DFT results

Q: What does DFT (r2SCAN) give for ScMnCoGe2 [I-4m2]?
A: The hull distance is 55 meV atom⁻¹, the atomisation energy per atom is 4.40 eV atom⁻¹, the N(E$_{F}$) is 0.57 per eV per atom, the unrenormalised electronic heat capacity coefficient is 6.70 mJ/(mol K²) and the density is 6.54 g/cm3.